At the r²SCAN level, ZnMg2HgSeTe3 in Amm2, no. 38 shows a cell volume V of 496.5 Å³ and a number of formula units Z of 2.
At the r²SCAN level, CdBa2 in I4/mmm, no. 139 shows a volume of the conventional unit cell of 284.4 Å³ and a number of atoms in the cell of 6.
At the r²SCAN level, NbTi15N8 in Imm2, no. 44 shows a cell volume V (Z = 2) of 593.3 Å³.
According to GGA-PBEsol, InGaAl3Sb5 in Imm2 has a volume of the conventional unit cell of 601.5 Å³, a number of formula units Z of 2 and a volume per atom of 30.08 Å³.
According to HSE06+D3(BJ), As in Pm-3m has a conventional cell volume (1 atom) of 18.52 Å³ and a volume per atom of 18.52 Å³.
According to r²SCAN+U+rVV10, LaNiB3O7 in Cmme has a cell volume of 434.9 Å³ and a number of atoms in the cell of 48.
According to HSE, triphylite (LFP) has a cell volume of 291.2 Å³ and a number of formula units Z of 4.
According to PET-MAD-S 1.6 (machine-learned potential), ScLaP2 in P4/mmm, no. 123 has a unit cell volume (Z = 1) of 95.42 Å³ and a volume per atom of 23.85 Å³.
At the r²SCAN level, RhZnSr2O6 in Fm-3m, no. 225 shows a unit cell volume (40 atoms) of 490.0 Å³ and a volume per atom of 12.25 Å³.
According to r²SCAN+rVV10, AgY3S in Pnma, no. 62 has a unit-cell volume of 505.0 Å³, a number of formula units Z of 4 and a volume per atom of 25.25 Å³.
At the r²SCAN level, Ga6Ba5F2 in P-3c1, no. 165 shows a volume of the unit cell (26 atoms) of 762.1 Å³ and a volume per atom of 29.31 Å³.
According to r²SCAN+U, ferroferric oxide in Imma, no. 74 has a conventional cell volume (Z = 8) of 608.7 Å³.
At the r²SCAN level, Ag2NiCo2Rh in P1, no. 1 shows a unit cell volume (Z = 2) of 163.8 Å³ and a volume per atom of 13.65 Å³.
According to GGA-PBE, NaAg2SbS4 in I-42m has a cell volume V (Z = 2) of 416.1 Å³.
According to r²SCAN, Ag6PNbS8 in P-4m2, no. 115 has a volume of the unit cell of 479.0 Å³ and a number of formula units Z of 1.
At the MEAM (force field) level, NiW4 in I4/m, no. 87 (remark: doubtful: it relaxed to a cell whose proportions differ from the given one's by over 8%) shows a conventional cell volume of 147.8 Å³ and a number of formula units Z of 2.
At the WC level, InKRb2F6 in Fm-3m, no. 225 shows a conventional cell volume of 766.4 Å³ and a number of atoms in the cell of 40.
According to r²SCAN, Ni2CuAg5 in P2/m has a cell volume V of 119.2 Å³ and a number of formula units Z of 1.
At the r²SCAN+U level, Pu2NpBa3O9 in P-3m1, no. 164 shows a unit cell volume of 260.1 Å³ and a number of atoms in the cell of 15.
According to GGA-PBE, Pt2KS3 in R-3m, no. 166 has a unit cell volume (hexagonal axes) of 867.6 Å³, a number of formula units Z of 6 and a volume per atom of 24.10 Å³.
At the PET-OMat-S (machine-learned potential) level, α-BiLi shows a cell volume V (Z = 1) of 48.46 Å³ and a volume per atom of 24.23 Å³.
According to GGA-PBEsol, Mg2SiS4 in Fd-3m has a unit cell volume (Z = 8) of 1039 Å³.
At the HSE level, β-tin nitride shows a volume of the unit cell (Z = 2) of 231.2 Å³.
At the r²SCAN level, cotunnite-type calcium hydride shows a unit cell volume (12 atoms) of 141.5 Å³.
According to r²SCAN+U, V2Mg4O9 in Ibam, no. 72 has a volume of the conventional unit cell (Z = 4) of 767.4 Å³.
According to r²SCAN, Ti2Cs2Te3Se in P1, no. 1 has a unit cell volume of 330.7 Å³, a number of formula units Z of 1 and a volume per atom of 41.34 Å³.
At the r²SCAN level, NiMnSc6 in Aea2, no. 41 shows a unit-cell volume (32 atoms) of 701.4 Å³.
At the rVV10 level, palladium diselenide in P2_1/c, no. 14 shows a unit-cell volume of 136.4 Å³, a number of atoms in the cell of 6 and a volume per atom of 22.74 Å³.
According to r²SCAN, K3CrO3F3 in R3 has a unit cell volume (hexagonal axes, Z = 3) of 478.2 Å³.
According to GGA-PBE, iridium ditelluride in Pa-3, no. 205 has a unit cell volume (12 atoms) of 279.8 Å³ and a volume per atom of 23.32 Å³.
According to PET-OMat-S (machine-learned potential), Ba3CaP2O in P4/mmm has a unit cell volume of 243.5 Å³ and a number of formula units Z of 1.
According to r²SCAN+D3(BJ), B4N3Sb in P-6m2, no. 187 has a unit cell volume of 101.5 Å³ and a number of formula units Z of 1.